Calculated properties

We ran DFT-HSE06 on a F substitutional on O (FO) in Ga4SiO8 (C2/m) (site 4i at 0.15 0 0.21) and found that its ε(+/0) − Ev is 4.55 eV and its Ec − ε(+/0) is 0.04 eV.